First-principles data

Calculations on tetragonal Ca$_2$Rh$_4$InGa$_3$ in P$\bar{4}$m2 with r2SCAN yield an interband ε2 (3 eV) of 8.0 and an interband ε2 (5 eV) of 4.0.

Calculations on Mn4CoRu in Cmmm with r2SCAN yield an interband ε2 (3 eV) of 22 and an interband ε2 (5 eV) of 8.3.

With r²SCAN+rVV10, we obtain for tetragonal Ga$_2$GeBi in I$\bar{4}$2d an interband ε2 (3 eV) of 8.9 and an interband ε2 (5 eV) of 8.6.

With r2SCAN, we obtain for Nb4AlB in P4/mcc an interband ε2 (3 eV) of 17 and an interband ε2 (5 eV) of 13.

With r2SCAN, we obtain for tetragonal Fe$_2$GaSi in P4/mmm an interband ε2 (0.5 eV) of 10, an interband ε2 (0.75 eV) of 7.9, an interband ε2 (1 eV) of 5.3, an interband ε2 (1.25 eV) of 7.4, an interband ε2 (1.5 eV) of 12 and an interband ε2 (2 eV) of 22.

Calculations on La3Rh4In7 in C2/m with r2SCAN yield an interband ε2 (3 eV) of 11 and an interband ε2 (5 eV) of 6.9.

Calculations on MnPd2Cu in I4/mmm with r2SCAN yield an interband ε2 (3 eV) of 12 and an interband ε2 (5 eV) of 5.2.

Calculations on trigonal CuZnP in P3m1 with r2SCAN yield an interband ε2 (0.5 eV) of 14, an interband ε2 (0.75 eV) of 1.4, an interband ε2 (1 eV) of 0.37, an interband ε2 (1.25 eV) of 1.6, an interband ε2 (1.5 eV) of 5.6 and an interband ε2 (2 eV) of 14.

Calculations on Eu2In in Pnma with r2SCAN yield an interband ε2 (0.5 eV) of 42, an interband ε2 (0.75 eV) of 29, an interband ε2 (1 eV) of 28, an interband ε2 (1.25 eV) of 21, an interband ε2 (1.5 eV) of 19 and an interband ε2 (2 eV) of 14.

Calculations on YCuZn3 in Cmcm with r2SCAN yield an interband ε2 (3 eV) of 6.7 and an interband ε2 (5 eV) of 6.7.

With r2SCAN, we obtain for triclinic Ag$_6$Al$_5$ in P1 an interband ε2 (0.5 eV) of 162, an interband ε2 (0.75 eV) of 91, an interband ε2 (1 eV) of 61, an interband ε2 (1.25 eV) of 42, an interband ε2 (1.5 eV) of 30 and an interband ε2 (2 eV) of 18.

Calculations on orthorhombic Ta$_2$NbRh$_3$ in Pmma with r2SCAN yield an interband ε2 (3 eV) of 19 and an interband ε2 (5 eV) of 14.

With r2SCAN, we obtain for tetragonal Ir$_2$PdZn$_4$ in I4/mmm an interband ε2 (3 eV) of 12 and an interband ε2 (5 eV) of 5.5.

Calculations on orthorhombic Pd$_8$PtBi$_2$ in Immm with r2SCAN yield an interband ε2 (3 eV) of 11 and an interband ε2 (5 eV) of 6.4.

Calculations on tetragonal RuAl$_8$ in I4/mmm with r2SCAN yield an interband ε2 (0.5 eV) of 142, an interband ε2 (0.75 eV) of 109, an interband ε2 (1 eV) of 65, an interband ε2 (1.25 eV) of 44, an interband ε2 (1.5 eV) of 35 and an interband ε2 (2 eV) of 29.

With r2SCAN, we obtain for monoclinic Ag$_2$Au$_8$Zn in C2/m an interband ε2 (0.5 eV) of 92, an interband ε2 (0.75 eV) of 45, an interband ε2 (1 eV) of 17, an interband ε2 (1.25 eV) of 8.0, an interband ε2 (1.5 eV) of 4.4 and an interband ε2 (2 eV) of 2.1.

With r2SCAN, we obtain for tetragonal LaMgIn$_2$Al in I$\bar{4}$m2 an interband ε2 (3 eV) of 17 and an interband ε2 (5 eV) of 5.4.

Calculations on orthorhombic BaSrGaGe in Amm2 with r2SCAN yield an interband ε2 (0.5 eV) of 5.6, an interband ε2 (0.75 eV) of 7.5, an interband ε2 (1 eV) of 12, an interband ε2 (1.25 eV) of 13, an interband ε2 (1.5 eV) of 12 and an interband ε2 (2 eV) of 14.

With r2SCAN, we obtain for orthorhombic Mg$_2$Ag$_7$Sn$_2$Bi in Cmmm an interband ε2 (0.5 eV) of 77, an interband ε2 (0.75 eV) of 54, an interband ε2 (1 eV) of 37, an interband ε2 (1.25 eV) of 25, an interband ε2 (1.5 eV) of 20 and an interband ε2 (2 eV) of 17.

With r²SCAN+rVV10, we obtain for tetragonal Y$_2$Sb in I4/mmm an interband ε2 (0.5 eV) of 30, an interband ε2 (0.75 eV) of 21, an interband ε2 (1 eV) of 20, an interband ε2 (1.25 eV) of 14, an interband ε2 (1.5 eV) of 12 and an interband ε2 (2 eV) of 9.0.

With r2SCAN, we obtain for hexagonal Ga$_3$Ge in P6$_3$/mmc an interband ε2 (3 eV) of 4.6 and an interband ε2 (5 eV) of 1.3.

Calculations on orthorhombic Ca$_2$Pd$_2$Sn in Immm with r2SCAN yield an interband ε2 (3 eV) of 6.7 and an interband ε2 (5 eV) of 5.3.

Calculations on SrAu2Ga2 in P4/nmm with r2SCAN yield an interband ε2 (3 eV) of 5.3 and an interband ε2 (5 eV) of 6.5.

With r2SCAN, we obtain for tetragonal ScGe in I4$_1$/amd an interband ε2 (3 eV) of 13 and an interband ε2 (5 eV) of 11.

Calculations on La6Ag5 in Immm with r2SCAN yield an interband ε2 (0.5 eV) of 74, an interband ε2 (0.75 eV) of 32, an interband ε2 (1 eV) of 20, an interband ε2 (1.25 eV) of 18, an interband ε2 (1.5 eV) of 18 and an interband ε2 (2 eV) of 12.

Calculations on rhombohedral BaMg$_4$Ag$_2$Au in R$\bar{3}$m with r2SCAN yield an interband ε2 (0.5 eV) of 71, an interband ε2 (0.75 eV) of 58, an interband ε2 (1 eV) of 29, an interband ε2 (1.25 eV) of 25, an interband ε2 (1.5 eV) of 24 and an interband ε2 (2 eV) of 16.

With r2SCAN, we obtain for rhombohedral Tb$_4$HfAl$_{15}$ in R$\bar{3}$m an interband ε2 (3 eV) of 22 and an interband ε2 (5 eV) of 8.7.

Calculations on La3Ir2Si3 in Cmcm with r2SCAN yield an interband ε2 (0.5 eV) of 63, an interband ε2 (0.75 eV) of 44, an interband ε2 (1 eV) of 33, an interband ε2 (1.25 eV) of 21, an interband ε2 (1.5 eV) of 17 and an interband ε2 (2 eV) of 16.

With r2SCAN, we obtain for orthorhombic La$_2$Rh$_2$Ag in Immm an interband ε2 (0.5 eV) of 19, an interband ε2 (0.75 eV) of 27, an interband ε2 (1 eV) of 36, an interband ε2 (1.25 eV) of 20, an interband ε2 (1.5 eV) of 22 and an interband ε2 (2 eV) of 19.

With r2SCAN, we obtain for hexagonal SrGe$_2$ in P6$_3$mc an interband ε2 (3 eV) of 27 and an interband ε2 (5 eV) of 9.5.

With r2SCAN, we obtain for Rh8Pt2Sn in C2/m an interband ε2 (0.5 eV) of 258, an interband ε2 (0.75 eV) of 147, an interband ε2 (1 eV) of 94, an interband ε2 (1.25 eV) of 62, an interband ε2 (1.5 eV) of 46 and an interband ε2 (2 eV) of 27.

Calculations on orthorhombic ZrAuSb$_2$ in Amm2 with r2SCAN yield an interband ε2 (3 eV) of 14 and an interband ε2 (5 eV) of 9.2.